Simulation summary

formula & symmetry & method & remark & ΔE$_{mix}$ vs. I$\bar{4}$ Na$_{2}$CdTiO$_{4}$ and I$\bar{4}$ Li$_{2}$CdTiO$_{4}$ [meV/atom] \\
\hline
NaLiCdTiO4 & I-4 & PBEsol+U & doubtful: it includes the strain energy of another functional's geometry & -0.490 \\